Computed values

Q: What does r²SCAN+rVV10 give for C<sub>16</sub>H<sub>9</sub>N<sub>3</sub>O<sub>2</sub> (space group Cc, no. 9)?
A: The effective hole mass 6° away from the [101] direction is 11 m0, the effective hole mass along a direction tilted 20° from the c axis is 19 m0 and the m*<sub>h</sub>,b is 35 m0.

Q: What does r²SCAN+rVV10 give for HgCd<sub>2</sub>Cl<sub>6</sub> (space group C2/m, no. 12)?
A: The m*<sub>h</sub>,b is 1.5 m0, the effective hole mass along a direction tilted 7° from the c axis is 1.6 m0 and the m<sub>h</sub> at 7° to the (100) plane normal is 2.3 m0.